Y2Co3Ga [P63/mmc]
functional: r2SCAN meta-GGA
energy above hull: 70 meV/atom
cohesive energy: 4.48 eV/atom
states at Fermi level: 0.47 per eV per atom
unenhanced Sommerfeld coefficient: 6.60 mJ/(mol K²)
density: 7.08 g/cm³

Pd8BBi2 [C2/m, #12]
functional: r2SCAN meta-GGA
energy above hull: 40 meV/atom
cohesive energy: 4.18 eV/atom
states at Fermi level: 0.38 per eV per atom
unenhanced Sommerfeld coefficient: 9.8 mJ/(mol K²)
density: 11.58 g/cm³
formation energy with spin-orbit coupling: -0.181 eV/atom

SnPd5As [P4/mmm, #123]
functional: r2SCAN meta-GGA
energy above hull: 0.0 meV/atom
cohesive energy: 4.28 eV/atom
states at Fermi level: 0.50 per eV per atom
unenhanced Sommerfeld coefficient: 8.33 mJ/(mol K²)
density: 10.6 g/cm³
formation energy with spin-orbit coupling: -0.475 eV/atom

NpRb2CsBr8 [P2/m, #10]
functional: r2SCAN+rVV10
energy above hull: 122 meV/atom
cohesive energy: 3.25 eV/atom
states at Fermi level: 0.17 per eV per atom
unenhanced Sommerfeld coefficient: 4.9 mJ/(mol K²)
density: 3.86 g/cm³
formation energy with spin-orbit coupling: -1.647 eV/atom

Rh5YSb2 [Immm, #71]
functional: r2SCAN meta-GGA
energy above hull: 88 meV/atom
cohesive energy: 5.05 eV/atom
states at Fermi level: 0.66 per eV per atom
unenhanced Sommerfeld coefficient: 12.40 mJ/(mol K²)
density: 9.74 g/cm³
formation energy with spin-orbit coupling: -0.493 eV/atom

GaPdScY [Amm2, #38]
functional: r2SCAN meta-GGA
energy above hull: 64 meV/atom
cohesive energy: 4.54 eV/atom
states at Fermi level: 0.58 per eV per atom
unenhanced Sommerfeld coefficient: 5.48 mJ/(mol K²)
density: 6.08 g/cm³

Ga2Ni3S2 [R-3m, #166]
functional: r2SCAN meta-GGA
energy above hull: 106 meV/atom
cohesive energy: 4.07 eV/atom
states at Fermi level: 0.48 per eV per atom
unenhanced Sommerfeld coefficient: 7.84 mJ/(mol K²)
density: 6.37 g/cm³

Sr2Rh7P6 [P-421m]
functional: r2SCAN meta-GGA
energy above hull: 7 meV/atom
cohesive energy: 5.14 eV/atom
states at Fermi level: 0.47 per eV per atom
unenhanced Sommerfeld coefficient: 16.5 mJ/(mol K²)
density: 7.08 g/cm³

Zn2Cr [C2/m, #12]
functional: r2SCAN meta-GGA
energy above hull: 101 meV/atom
cohesive energy: 2.16 eV/atom
states at Fermi level: 0.29 per eV per atom
unenhanced Sommerfeld coefficient: 2.04 mJ/(mol K²)
density: 7.11 g/cm³

AlPtLu [Pnma, #62]
functional: r2SCAN meta-GGA
energy above hull: 0.0 meV/atom
cohesive energy: 5.79 eV/atom
states at Fermi level: 0.39 per eV per atom
unenhanced Sommerfeld coefficient: 2.73 mJ/(mol K²)
density: 11.75 g/cm³
formation energy with spin-orbit coupling: -1.251 eV/atom

Sr5Ca6La [Immm]
functional: r2SCAN meta-GGA
energy above hull: 43 meV/atom
cohesive energy: 2.08 eV/atom
states at Fermi level: 0.85 per eV per atom
unenhanced Sommerfeld coefficient: 24.0 mJ/(mol K²)
density: 2.36 g/cm³

Pt3PdSc2Si4 [P-4m2, #115]
functional: r2SCAN meta-GGA
energy above hull: 23 meV/atom
cohesive energy: 5.78 eV/atom
states at Fermi level: 0.48 per eV per atom
unenhanced Sommerfeld coefficient: 11.4 mJ/(mol K²)
density: 9.14 g/cm³
formation energy with spin-orbit coupling: -0.985 eV/atom

Mg2RhAu [P4/mmm]
functional: r2SCAN meta-GGA
energy above hull: 0.0 meV/atom
cohesive energy: 3.66 eV/atom
states at Fermi level: 0.26 per eV per atom
unenhanced Sommerfeld coefficient: 2.48 mJ/(mol K²)
density: 9.09 g/cm³
formation energy with spin-orbit coupling: -0.594 eV/atom

GaPt3Sc4 [R-3m, #166]
functional: r2SCAN meta-GGA
energy above hull: 28 meV/atom
cohesive energy: 5.65 eV/atom
states at Fermi level: 0.52 per eV per atom
unenhanced Sommerfeld coefficient: 9.84 mJ/(mol K²)
density: 9.62 g/cm³
formation energy with spin-orbit coupling: -1.131 eV/atom

AlGa6Pd [C2/m, #12]
functional: r2SCAN meta-GGA
energy above hull: 109 meV/atom
cohesive energy: 3.21 eV/atom
states at Fermi level: 0.31 per eV per atom
unenhanced Sommerfeld coefficient: 5.76 mJ/(mol K²)
density: 6.51 g/cm³

Ti2PS2 [R-3m, #166]
functional: r2SCAN+rVV10
energy above hull: 73 meV/atom
cohesive energy: 5.31 eV/atom
states at Fermi level: 0.48 per eV per atom
unenhanced Sommerfeld coefficient: 5.70 mJ/(mol K²)
density: 3.57 g/cm³